DFT results

With SevenNet-0 (machine-learned potential), we obtain for tetragonal RuPtNi₂Ge₂ (space group No. 99) (remark: without LO-TO splitting) a maximum zone-center phonon frequency (no LO-TO splitting) of 297 1/cm.